Simulation summary

According to MACE-MPA-0 (machine-learned potential), Li3Cu in Fm-3m has a cell volume (Z = 4) of 245.6 Å³. According to r²SCAN, TaMnIrNi in Pmmm has a cell volume of 54.96 Å³ and a number of atoms in the cell of 4. At the DFT-LDA level, AlBN2 in P3m1 shows a cell volume (Z = 1) of 32.10 Å³ and a volume per atom of 8.024 Å³. According to r²SCAN, hexagonal BaPd5 in P6/mmm, no. 191 has a cell volume (6 atoms) of 116.0 Å³ and a volume per atom of 19.33 Å³. At the PBE+D3(BJ) level, tetragonal Ag2CaH2Cl2 in P4/mmm, no. 123 shows a cell volume of 142.6 Å³ and a number of atoms in the cell of 7. At the optB88-vdW level, CsCl-type ScCu shows a cell volume of 34.06 Å³ and a number of formula units Z of 1. According to HSE, hexagonal Y4SnN2S in P-6m2, no. 187 has a cell volume (8 atoms) of 153.3 Å³. At the GGA-PBEsol level, tetragonal HfGeSi4N8 in I-4, no. 82 shows a cell volume (28 atoms) of 299.7 Å³. At the TM level, trigonal Ta2ZrV2N5 in P3m1, no. 156 shows a cell volume of 102.2 Å³ and a number of atoms in the cell of 10. At the SevenNet-l3i5+D3(BJ) (machine-learned potential) level, tetragonal HfSnO4 in P-4m2, no. 115 shows a cell volume of 68.62 Å³, a number of formula units Z of 1 and a volume per atom of 11.44 Å³. At the GGA-PBEsol level, orthorhombic Ru3Cu in Pmm2, no. 25 shows a cell volume (4 atoms) of 51.90 Å³. At the GGA-PBEsol level, trigonal LaYCu2Se4 in P-3m1, no. 164 shows a cell volume of 243.1 Å³ and a number of formula units Z of 1. At the r²SCAN+SOC level, cubic ScCu5 in F-43m, no. 216 shows a cell volume (24 atoms) of 316.5 Å³. At the PET-MAD-S 1.6 (machine-learned potential) level, rhombohedral lithium niobate in R3c, no. 161 shows a cell volume (hexagonal axes, 30 atoms) of 316.0 Å³. According to GGA-PBEsol, rhombohedral MgHgSeTe in R3m, no. 160 has a cell volume (hexagonal axes, 12 atoms) of 365.7 Å³. At the GGA-PBEsol level, orthorhombic ScPSe in Pnma, no. 62 shows a cell volume (12 atoms) of 210.6 Å³.